First-principles data

## interstitial H at the CoSi₂(001)/Si₀.₅Ge₀.₅(001) interface, at a coverage of 1.62 × 10¹⁴ atoms cm⁻²
HSE results
remark: a nearly equal site gives another shift; an idealized interface; the same calculation in r2SCAN failed its lab check
electron Schottky barrier height: 0.73 eV
ΦBp: 0.20 eV

## In-Ti compound InTi₅ [P6̄m2, hexagonal], 10 GPa
r²SCAN results
lowest zone-center optical phonon frequency (negative if imaginary): 64.64 cm-1

## bismuth iridium bromide (Bi₇IrBr₁₂) [R3̄m, rhombohedral]
r²SCAN+rVV10 results
number of 6s electrons per bismuth atom in filled states: 2.0
bismuth 6s band centre (filled states only, valence band top at zero): -10.68 eV
number of 6p electrons per bismuth atom in filled states: 2.4
number of 5d electrons per iridium atom in filled states: 8.1
iridium 5d band centre (filled states only, valence band top at zero): -2.49 eV
number of 4p electrons per bromine atom in filled states: 5.3

## ordered Hf₀.₅Ti₀.₅N [C2/m, monoclinic], (100) surface, 13.9-Å-thick slab
r²SCAN results
surface energy σ: 2.84 J/m²

## barium strontium aluminum germanide (Ba₄SrAl₅Ge) [P6̄m2, hexagonal]
r²SCAN results
remark: metallic, and in good metals electrons carry most of the heat
bulk/shear modulus ratio: 1.56
longitudinal sound velocity vL: 3.88 km/s
shear-wave speed cs: 2.28 km/s
average speed of sound: 2.53 km/s
Debye temperature θD: 240 K
minimum lattice thermal conductivity κ_min: 0.48 W m-1 K-1

## La3Sn2O [Pnma]
r²SCAN results
number of 5d electrons per lanthanum atom in filled states: 1.7
normalized first moment of the occupied La 5d projected density of states about EF: -2.07 eV
number of 4f electrons per lanthanum atom in filled states: 0.2
normalized first moment of the occupied La 4f projected density of states about EF: -1.78 eV
number of 5s electrons per tin atom in filled states: 1.4
normalized first moment of the occupied Sn 5s projected density of states about EF: -6.48 eV

## La-Y-Co compound La₂Y₂Co [C2/m, monoclinic]
r²SCAN results
shortest La–Co distance: 2.69 Å
shortest Y–Co distance: 2.70 Å

## TiGa₃(112)/Sb₂Te₃(0001)
r²SCAN+rVV10 results
remark: this method failed a lab check: work of separation
work of separation: 0.78 J/m²

## La2CrSbO7 [Imma]
r²SCAN+U results
mean La on-site force constant: 220 N/m
mean Cr on-site force constant: 267 N/m
mean Sb on-site force constant: 542 N/m
mean O on-site force constant: 187 N/m

## Ca-Au-Sn compound Ca₄AuSn₈ [Pmm2, orthorhombic]
r²SCAN results
Ca 3d PDOS at EF (states/eV/Ca atom): 0.38
Au 5d PDOS at EF (states/eV/Au atom): 0.085
Sn 5s PDOS at EF (states/eV/Sn atom): 0.046
Sn 5p PDOS at EF (states/eV/Sn atom): 0.44

## yttrium scandium gold oxide (YSc₂AuO) [P4/mmm, tetragonal]
r²SCAN results
asymmetry parameter of the electric field gradient at Y: 0.00
principal component of the electric field gradient at the scandium site: -1.79 ×10²¹ V/m²
asymmetry parameter of the electric field gradient at Sc: 0.62
absolute value of eQV_zz/h at the scandium nucleus: 9.50 MHz
highest NQR transition frequency for Sc: 1.95 MHz

## CuInZrSe3 [Cmcm], Nb on Zr's site
r²SCAN with HSE06 band edges results
ZPL of the conduction-band-to-defect transition (initial charge state +1): 0.54 eV
relaxation energy for electron capture in charge state +1: 0.19 eV
average phonon energy for electron capture in charge state +1: 16 meV
HR factor S, lower limit (e⁻ capture, charge state +1): 11.8
classical electron capture barrier ΔEb (initial charge +1): 0.16 eV
PL peak position for radiative electron capture by the +1 charge state: 0.35 eV